compound & symmetry & theory & result \\
\hline
VTeS & P3m1 & HSE06 & calculated VBM–CBM gap 0.0 eV \\
rhombohedral In$_3$GaAs$_3$P & R3m & PBEsol & softest optical mode frequency at q = 0 (negative if unstable) 35.90 cm⁻¹; average lattice thermal conductivity at 300 K 12.62 W/(m K); phonon thermal conductivity κ$_{ph}$ in the plane normal to c at 300 K 13.36 W/(m K); average κ$_L$ at 300 K (isotopically pure) 12.66 W/(m K) \\